At the DFT (r2SCAN) level, YGa₃N₄ in No. 8 shows a conventional cell volume of 207.8 Å³ and a number of atoms in the cell of 16.
According to revPBE+D3, PtSe2 in P-3m1 has a unit cell volume of 57.30 Å³ and a number of formula units Z of 1.
At the DFT (LDA) level, Rb2LiLuF6 in Fm-3m shows a unit cell volume of 564.7 Å³, a number of formula units Z of 4 and a volume per atom of 14.12 Å³.
According to hybrid DFT (HSE06), PtIr₂Ge₄ in No. 166 has a cell volume V (hexagonal axes) of 352.0 Å³ and a number of atoms in the cell of 21.
At the rigid-ion Morse (force field) level, Sr₃Ca₃GeO₈ in No. 12 shows a conventional cell volume of 463.0 Å³ and a number of formula units Z of 2.
According to DFT (r2SCAN), ScSe5 in Cmcm has a conventional cell volume (24 atoms) of 647.0 Å³.
At the DFT (r2SCAN) level, KTl₂F₃ in No. 71 shows a cell volume V of 247.3 Å³ and a number of atoms in the cell of 12.
According to DFT (r2SCAN), Pt₃Sn₂S₂ in No. 166 has a conventional cell volume (hexagonal axes, 21 atoms) of 429.0 Å³.
According to r2SCAN+U, Fe₃TaO₆ in No. 1 has a unit cell volume of 109.2 Å³, a number of formula units Z of 1 and a volume per atom of 10.92 Å³.
At the DFT-PBE level, GaAs shows a cell volume of 189.7 Å³ and a number of formula units Z of 4.
According to r2SCAN+D3(BJ), ordered AlSe₀.₇₅S₀.₂₅ in No. 156 has a cell volume V (8 atoms) of 192.4 Å³ and a volume per atom of 24.05 Å³.
At the optB88-vdW level, LaPdSi in No. 187 shows a volume of the conventional unit cell of 67.68 Å³ and a number of formula units Z of 1.
According to r2SCAN+rVV10, In₂TeSe₄ in No. 2 has a volume of the unit cell (7 atoms) of 192.8 Å³ and a volume per atom of 27.55 Å³.
At the PET-OMAD-S (machine-learned potential) level, Ti6ZnTe2 in P-62m shows a unit cell volume of 156.6 Å³, a number of formula units Z of 1 and a volume per atom of 17.40 Å³.
At the MACE-MPA-0 (machine-learned potential) level, AlGaO3 in R-3 shows a conventional cell volume (hexagonal axes, Z = 6) of 301.1 Å³.
According to PET-OMat-S (machine-learned potential), NiMoO₃ in No. 148 (remark: doubtful: it relaxed to a cell whose proportions differ from the given one's by over 8%) has a unit cell volume (hexagonal axes) of 337.3 Å³, a number of formula units Z of 6 and a volume per atom of 11.24 Å³.
At the r2SCAN+rVV10 level, Ti₂CBr₂ in No. 166 shows a cell volume (hexagonal axes) of 258.2 Å³ and a number of formula units Z of 3.
At the PET-OMAD-S (machine-learned potential) level, RbBeP in P63/mmc shows a cell volume (6 atoms) of 130.3 Å³ and a volume per atom of 21.72 Å³.
At the PET-MAD-S 1.6 (machine-learned potential) level, TiTa₆W in No. 200 shows a conventional cell volume of 142.7 Å³ and a number of atoms in the cell of 8.
According to MACE-MPA-0 (machine-learned potential), InGaAlP₃ in No. 8 has a cell volume V of 272.0 Å³ and a number of formula units Z of 2.
According to rVV10, NbSn₂S₆ in No. 148 has a volume of the conventional unit cell (hexagonal axes, Z = 3) of 624.6 Å³ and a volume per atom of 23.13 Å³.
According to hybrid DFT (HSE06), SrRhSn in No. 129 has a cell volume (Z = 2) of 154.6 Å³.
At the r2SCAN+rVV10 level, CePdBi in F-43m shows a unit cell volume (12 atoms) of 318.1 Å³.
According to SevenNet-l3i5 (machine-learned potential), Cs₂Ga₂P₂O in No. 12 has a unit cell volume (14 atoms) of 373.2 Å³ and a volume per atom of 26.65 Å³.